Formula	Symmetry	Theory	Result
Co$_{8}$Ni$_{23}$Os	#123	DFT (r2SCAN)	unit cell volume 344.6 Å³; number of atoms in the cell 32
lead zirconate	#38	DFT (r2SCAN)	unit cell volume (10 atoms) 146.8 Å³
NaCa2P	P63/mmc	r2SCAN+rVV10	unit cell volume (8 atoms) 235.8 Å³; volume per atom 29.47 Å³
Ca$_{3}$CdCl$_{8}$	#166	r2SCAN+rVV10	unit cell volume (hexagonal axes, 36 atoms) 960.5 Å³
ZrNbGe	#139	DFT (r2SCAN)	unit cell volume (Z = 4) 223.4 Å³
MgPt5Al4	P4/mmm	hybrid DFT (HSE06)	unit cell volume (10 atoms) 147.0 Å³
strontium carbide-II	#15	r2SCAN+rVV10	unit cell volume 227.5 Å³; number of atoms in the cell 12
VMoC	#156	DFT (PBEsol)	unit cell volume 34.28 Å³; number of formula units Z 1; volume per atom 11.43 Å³
Ag$_{5}$Al$_{4}$	#193	EAM (force field)	unit cell volume (Z = 2) 318.7 Å³; volume per atom 17.71 Å³
Ba$_{3}$Cu$_{6}$SiGe$_{2}$	#12	DFT (r2SCAN)	unit cell volume (Z = 2) 522.2 Å³
ZrRhSb	#216	BLYP	unit cell volume 268.1 Å³; number of atoms in the cell 12
Cu$_{2}$ScGaS$_{4}$	#82	hybrid DFT (HSE06)	unit cell volume (Z = 2) 321.3 Å³
SmCuAl$_{3}$	#107	DFT (r2SCAN)	unit cell volume 184.8 Å³; number of atoms in the cell 10; volume per atom 18.48 Å³
cadmium telluride	-	DFT (PBEsol)	unit cell volume (Z = 4) 273.2 Å³
GeAs$_{2}$Te$_{4}$	#166	r2SCAN+D4	unit cell volume (hexagonal axes, Z = 3) 580.4 Å³; volume per atom 27.64 Å³
MgScSi$_{6}$	#123	DFT (PBEsol)	unit cell volume 122.7 Å³; number of atoms in the cell 8; volume per atom 15.34 Å³